Simulation summary

[r2SCAN meta-GGA] BaNb2O6 (barium metaniobate) (#51), (001) surface plane, terminated by a half-occupied layer of O over O, from the bulk band edges: surface ionization energy = 6.92 eV
[HSE06 hybrid DFT] LiPb2IO6 (#12): calculated VBM–CBM gap = 4.11 eV
[HSE06 hybrid DFT] Rb2AuI (#166): calculated VBM–CBM gap = 3.50 eV
[AM05] YTiPt6 (#123) (remark: doubtful: it includes the strain energy of another functional's geometry): formation energy per atom = -0.93 eV/atom
[r2SCAN meta-GGA] SrIrPt (#74): stiffness matrix element C44 = 81.5 GPa, stiffness matrix element C55 = 79.1 GPa, stiffness matrix element C66 = 60.2 GPa
[r2SCAN meta-GGA] Mg2Ir5GaSi2 (P4/mbm): Ir–Si nearest-neighbor distance = 2.35 Å, Ir–Ga nearest-neighbor distance = 2.63 Å, Mg–Si nearest-neighbor distance = 2.66 Å
[r2SCAN meta-GGA] HfTaNb14 (#65): worst-axis resistivity scaling figure of merit ρ_0 × λ = 7.92 ×10⁻¹⁶ Ω m²
[r²SCAN shifted to the HSE06 gap + spin-orbit coupling] K2Bi(IO3)5 (#39): long-wavelength index of refraction = 2.00, high-frequency dielectric constant = 3.98, refractive index at 589 nm = 2.06, static electronic birefringence = 0.040, Δn(589 nm) = 0.047, Abbe value = 21